First-principles data

Within DFT-r2SCAN, Ba2Cu3O5 (space group Cmmm) (at 300 K) is found to have a phonon frequency at which cumulative κ_lat reaches 50% of the total of 58 cm⁻¹ and a phonon frequency at which cumulative κ_lat reaches 90% of the total of 221 cm⁻¹.